crystal & symmetry & system & method & remark & result \\
\hline
trigonal ordered Cd₀.₅Zn₀.₅Se(101̄2) & P3m1 & top layer a half layer of Zn, then CdSe, from the bulk band edges & HSE & - & surface EA 4.30 eV \\
gamma-copper molybdate(010) & - & top layer O, then O, Cu, MoO and O, from the bulk band edges & r²SCAN & - & surface EA 5.75 eV \\
ScGeBiTe4 & - & sheet & r²SCAN & doubtful & EA 4.98 eV \\
cesium lanthanum silver iodide (Cs₂LaAgI₆) & - & (101̄0) slab, approx. thickness 7 Å, Br instead of the outermost I & HSEsol & - & EA 2.01 eV \\
Sr3Fe2O5 & Immm & (101) surface, ending in half a plane of O over FeO, O and Sr, from the bulk band edges & r²SCAN+U & - & surface EA 2.75 eV \\
Pt₃S₂Te₂Se₂ & - & isolated sheet, biaxially strained in plane by -1% & PBE0@PBE & - & EA 3.99 eV \\
orthorhombic silver zinc iron fluoride (Ag₂ZnFeF₇) & Imma & (110) facet, top layer a half layer of F, then F and F, from the bulk band edges & HSE & - & surface EA 4.71 eV \\
monoclinic indium vanadium oxide (In₂V₂O₇) & Cm & (010) facet, top layer In, then 2 O, from the bulk band edges & r²SCAN+U & - & surface EA 4.73 eV \\